## tetragonal Li2InSn (P4/mmm)
r2SCAN+rVV10 results
unit-cell volume (Z = 1): 77.40 Å³

## tetragonal Mg2ZnO3 (I4/mmm)
SevenNet-0 (machine-learned potential) results
unit-cell volume (12 atoms): 117.9 Å³
volume per atom: 9.829 Å³